When Au2Rh2Ge2Se5S3 (space group Cm) is calculated with PBEsol, the cell volume is 561.6 Å³, the number of atoms in the cell is 28 and the volume per atom is 20.06 Å³.

We ran PET-OMat-S (machine-learned potential) on Cd2HgBeS4 (space group R3m) and found that its cell volume (hexagonal axes, 24 atoms) is 559.0 Å³.

When Ta2VN3 (space group P-6) is calculated with MACE-MPA-0 (machine-learned potential), the cell volume is 62.90 Å³, the number of formula units Z is 1 and the volume per atom is 10.48 Å³.

When CaRu2Ge2 (space group I4/mmm) is calculated with HISS, the cell volume is 178.0 Å³, the number of atoms in the cell is 10 and the volume per atom is 17.80 Å³.

We ran r²SCAN on Ru6Zn5Sn (space group Cmmm) and found that its cell volume (24 atoms) is 337.3 Å³ and its volume per atom is 14.05 Å³.

When colquiriite-type LiCaFeF6 is calculated with HSE06, the cell volume is 225.7 Å³, the number of formula units Z is 2 and the volume per atom is 12.54 Å³.

We ran rev-vdW-DF2 on TiSn2TaSe3S5 (space group Pm) and found that its cell volume is 276.1 Å³ and its number of atoms in the cell is 12.

When ordered Cd0.5Zn0.5Se0.5Te0.5 (space group R3m) is calculated with PBE, the cell volume (hexagonal axes) is 359.9 Å³ and the number of atoms in the cell is 12.

We ran r²SCAN on Ce5CuSn3 (space group P63/mcm) and found that its cell volume is 524.9 Å³ and its number of formula units Z is 2.

We ran HSE06 on La3YAu4Sn4 (space group C2/m) and found that its cell volume is 623.4 Å³ and its number of formula units Z is 2.

When TaNbSe3 (space group P21/m) is calculated with PBE, the cell volume (Z = 2) is 205.1 Å³.

When 2H-WSSe is calculated with PBE+D3(BJ), the cell volume (Z = 2) is 111.2 Å³ and the volume per atom is 18.53 Å³.

When IrPtAl2 (space group Cmme) is calculated with PET-OMAD-S (machine-learned potential), the cell volume (16 atoms) is 226.3 Å³.

When HfVAl2 (space group I4/mmm) is calculated with r²SCAN, the cell volume (Z = 2) is 130.9 Å³.

When rock-salt YN (space group Fm-3m) is calculated with PBEsol, the cell volume is 114.5 Å³ and the number of atoms in the cell is 8.

We ran r²SCAN on ScPdBe2 (space group Fm-3m) and found that its cell volume is 204.2 Å³, its number of formula units Z is 4 and its volume per atom is 12.76 Å³.